{"formula": "monoclinic Cd₂UBa₂As₄", "sg": "#12", "xc": "r²SCAN+rVV10", "average QTAIM atomic volume of Ba [Å³]": 28.1, "average QTAIM atomic volume of U [Å³]": 22.1, "average QTAIM atomic volume of Cd [Å³]": 20.2, "average QTAIM atomic volume of As [Å³]": 32.6}
{"formula": "orthorhombic ZnCa₂Sb₂", "sg": "#36", "case": "valence-band holes", "xc": "r²SCAN+SOC", "remark": "The undoped crystal's own electrons and holes change the coefficient by 10 μV/K or more up to 10¹⁸ per cm³ at 600 K and up to 10¹⁹ at 900 K, and the second set's often at heavier doping and lower temperature too. Those values, of which some even have their sign reversed, hang on the gap, and on giving electrons and holes the same relaxation time. r2SCAN usually makes a gap too narrow. HSE06 gives these bands a gap of 0.49 eV", "Seebeck coefficient S at room temperature and doping concentration 1e+18 cm⁻³ [μV/K]": 344, "Seebeck coefficient S at room temperature and doping concentration 1e+19 cm⁻³ [μV/K]": 171, "Seebeck coefficient S at room temperature and doping concentration 1e+20 cm⁻³ [μV/K]": 69}
{"formula": "F-43m AlP(111)A on Fm-3m RaF2(111)", "xc": "r²SCAN+rVV10", "work of separation [J/m^2]": 0.91, "closest atomic contact across the interface [angstrom]": 1.79, "dipole potential step across the interface [eV]": 1.10}
{"formula": "tetragonal Cu₃GeTe₄", "sg": "#121", "xc": "DFT (PBEsol)", "E_form [eV per atom]": -0.07}
{"formula": "Al2SeF4", "sg": "Fmmm", "xc": "r²SCAN+rVV10", "calculated density [g/cm3]": 3.15, "signed distance to the hull of all other phases (positive above) [meV per atom]": 129, "cohesion energy [eV per atom]": 5.05}
{"formula": "CuMn2O4", "sg": "Fd-3m", "case": "spins parallel", "xc": "WC", "net magnetization [Bohr magnetons per atom]": 0.71}
{"formula": "orthorhombic YSO", "sg": "#64", "xc": "DFT (r2SCAN)", "calculated minimum direct band gap [eV]": 2.409}
{"formula": "GeSi7", "sg": "P-4m2", "case": "-3% uniaxial strain along [001]", "xc": "r²SCAN+rVV10", "strain energy per atom [meV per atom]": 7.354, "σ (uniaxial, tension positive) [GPa]": -3.743}
{"formula": "hexagonal Mn₁₂Th₂P₇", "sg": "#174", "xc": "DFT (r2SCAN)", "Fermi-level DOS including spin-orbit effects [per eV per atom]": 0.52}
{"formula": "I4/mcm CuAl2(101) on Pna21 MgSiN2(100)", "xc": "r²SCAN+rVV10 with HSE06 band edges", "remark": "this method failed a lab check: a barrier's change between two metals on one substrate", "n-type SBH [eV]": 3.11, "p-type SBH [eV]": 2.48}
{"formula": "B1 silver monofluoride", "case": "(001) face, 9.8 Å thick film", "xc": "DFT (PBEsol)", "mean NN distance [angstrom]": 2.305, "distance between the top and bottom atomic planes of the slab [angstrom]": 7.531, "shortest interatomic distance d_min [angstrom]": 2.264}
{"formula": "monoclinic AlCuAg₂F₆", "sg": "#12", "xc": "DFT (r2SCAN)", "average QTAIM atomic volume of Ag [Å³]": 18.0, "average QTAIM atomic volume of Cu [Å³]": 13.7, "average QTAIM atomic volume of Al [Å³]": 3.0, "average QTAIM atomic volume of F [Å³]": 13.0}
{"formula": "tetragonal Al₂Ni₅Ge", "sg": "#139", "xc": "DFT (r2SCAN)", "average Bader charge of Ni [e]": -0.81, "average Bader charge of Al [e]": 1.95, "average Bader charge of Ge [e]": 0.13}
{"formula": "Sc4ZrIr5", "sg": "P4/mmm", "xc": "DFT (r2SCAN)", "E_form [eV per atom]": -1.07}
{"formula": "tetragonal InBa₃Se₄Cl", "sg": "#140", "case": "(110) face, top layer half a plane of Ba₂Cl₂, then 2 Se, from the bulk band edges", "xc": "r²SCAN+rVV10", "surface electron affinity χ [eV]": 2.62}
{"formula": "trigonal ScLi₂RbSb₂", "sg": "#164", "xc": "DFT (PBEsol)", "softest optical mode frequency at q = 0 (negative if unstable) [1/cm]": 57.02, "average lattice thermal conductivity at room temperature [W/mK]": 0.960, "lattice thermal conductivity perpendicular to the c axis at room temperature [W/mK]": 1.186, "phonon thermal conductivity along the c-axis at room temperature [W/mK]": 0.508, "κl,avg (300 K, no isotope scattering) [W/mK]": 0.969}